Calculated properties

With BEEF-vdW, we obtain for Li$_2$PbMnCl$_6$ (space group R$\bar{3}$, #148) a cell volume (hexagonal axes, 30 atoms) of 748.8 Å³ and a volume per atom of 24.96 Å³. Calculations on hexagonal La2O3 (space group P-3m1) with r2SCAN yield a cell volume of 82.16 Å³ and a number of formula units Z of 1. With r2SCAN, we obtain for ordered CuZn$_2$Ge$_{0.5}$Si$_{0.5}$ (space group P$\bar{6}$m2, #187) a cell volume (8 atoms) of 117.4 Å³. With r2SCAN, we obtain for CaHfPd$_4$P$_4$ (space group C2/m, #12) a cell volume of 335.6 Å³, a number of atoms in the cell of 20 and a volume per atom of 16.78 Å³.